Computed values

PBEsol run on Sr2PbTiO6 [P4mm] finished: volume of the conventional unit cell = 145.2 Å³, number of formula units Z = 1
SCAN run on chalcopyrite zinc tin arsenide finished: volume of the conventional unit cell = 401.9 Å³, number of formula units Z = 4, volume per atom = 25.12 Å³
r2SCAN run on Ba3In8Al6Si6O35F2 [C2] finished: volume of the conventional unit cell = 1662 Å³, number of formula units Z = 2
r2SCAN run on Co3Pd [R-3m] finished: volume of the conventional unit cell (hexagonal axes, 24 atoms) = 288.5 Å³, volume per atom = 12.02 Å³
PBEsol run on ZrNbCN [P4/mmm] finished: volume of the conventional unit cell = 45.74 Å³, number of atoms in the cell = 4, volume per atom = 11.43 Å³
LDA run on Sn3GeO4 [P2_1] finished: volume of the conventional unit cell (16 atoms) = 270.9 Å³
r2SCAN run on alpha-potassium carbonate finished: volume of the conventional unit cell (12 atoms) = 195.1 Å³
PBEsol run on zirconium silicate [F-43m] finished: volume of the conventional unit cell (24 atoms) = 561.9 Å³, volume per atom = 23.41 Å³
r2SCAN+rVV10 run on AuSbO [P-1] finished: volume of the conventional unit cell = 1377 Å³, number of formula units Z = 24
r2SCAN run on Ga4AlN4Sb [Imm2] finished: volume of the conventional unit cell (Z = 2) = 270.3 Å³
SevenNet-0 (machine-learned potential) run on melilite-type Sr2ZnGe2OS6 finished: volume of the conventional unit cell (Z = 2) = 568.6 Å³
r2SCAN+rVV10 run on Cs2SbCl7 [Fm-3m] finished: volume of the conventional unit cell (40 atoms) = 1278 Å³
PBEsol run on Sb4SiSe2S6 [R3m] finished: volume of the conventional unit cell (hexagonal axes) = 1013 Å³, number of formula units Z = 3
r2SCAN run on Y8RhAu2 [C2/m] finished: volume of the conventional unit cell = 589.4 Å³, number of formula units Z = 2
PBEsol run on CsCo4P3 [P4mm] finished: volume of the conventional unit cell (Z = 3) = 382.1 Å³, volume per atom = 15.92 Å³
LDA run on BaLu2O4 [Fd-3m] finished: volume of the conventional unit cell = 899.9 Å³, number of atoms in the cell = 56, volume per atom = 16.07 Å³
r2SCAN run on Ba2InGa4Ge3 [P-4m2] finished: volume of the conventional unit cell = 238.8 Å³, number of formula units Z = 1, volume per atom = 23.88 Å³
PBEsol run on B7N3Sb2As2 [P1] finished: volume of the conventional unit cell = 152.6 Å³, number of atoms in the cell = 14
r2SCAN run on AgPtRhO4 [Imma] finished: volume of the conventional unit cell (28 atoms) = 351.1 Å³
PBEsol run on Pt5Sn [P-62m] finished: volume of the conventional unit cell (6 atoms) = 94.54 Å³
r2SCAN+rVV10 run on double perovskite Sr2ScSbO6 [P2_1/c] finished: volume of the conventional unit cell (20 atoms) = 258.4 Å³
PBE run on TaRu2 [Fd-3m] finished: volume of the conventional unit cell (24 atoms) = 372.9 Å³
PBEsol run on SnPbHf2O6 [R3m] finished: volume of the conventional unit cell (hexagonal axes, Z = 3) = 427.4 Å³, volume per atom = 14.25 Å³
r2SCAN run on ScAgS2 [P3m1] finished: volume of the conventional unit cell (4 atoms) = 83.50 Å³, volume per atom = 20.88 Å³
r2SCAN run on double perovskite Cs2NaYbCl6 finished: volume of the conventional unit cell (Z = 4) = 1204 Å³
PBEsol run on ScHf3C2Te2 [P3m1] finished: volume of the conventional unit cell (8 atoms) = 137.3 Å³
AM05 run on CsCuS6 [P-1] (remark: it relaxed far from the starting structure) finished: volume of the conventional unit cell (Z = 4) = 1207 Å³
r2SCAN+rVV10 run on CaAcN2H [R3m] finished: volume of the conventional unit cell (hexagonal axes) = 227.8 Å³, number of atoms in the cell = 15, volume per atom = 15.19 Å³
PET-OMAD-S (machine-learned potential) run on WC-type tantalum carbide finished: volume of the conventional unit cell (2 atoms) = 22.64 Å³
vdW-DF-C09 run on MgTaAu2 [Pmmm] finished: volume of the conventional unit cell (4 atoms) = 68.08 Å³, volume per atom = 17.02 Å³
PET-MAD-S 1.6 (machine-learned potential) run on SrCuAsF [P4/nmm] finished: volume of the conventional unit cell = 145.3 Å³, number of atoms in the cell = 8, volume per atom = 18.16 Å³
r2SCAN run on ZnInN [P4/nmm] finished: volume of the conventional unit cell (6 atoms) = 92.48 Å³